First-principles data

HSE06+SOC gives electrons in Rb2PtC2 in P-3m1 an absolute Seebeck coefficient S(T = 600 K) at doping level N = 1e+18 cm⁻³ of -587 uV/K, an absolute Seebeck coefficient S(T = 600 K) at doping level N = 1e+19 cm⁻³ of -390 uV/K, an absolute Seebeck coefficient S(T = 600 K) at doping level N = 1e+20 cm⁻³ of -202 uV/K and an absolute Seebeck coefficient S(T = 600 K) at doping level N = 1e+21 cm⁻³ of -64 uV/K.
HSE06+SOC predicts that electrons in Ba2YNbO6 in I4/m has an absolute Seebeck coefficient S(T = 600 K) at doping level N = 1e+18 cm⁻³ of -731 uV/K, an absolute Seebeck coefficient S(T = 600 K) at doping level N = 1e+19 cm⁻³ of -533 uV/K, an absolute Seebeck coefficient S(T = 600 K) at doping level N = 1e+20 cm⁻³ of -335 uV/K and an absolute Seebeck coefficient S(T = 600 K) at doping level N = 1e+21 cm⁻³ of -144 uV/K.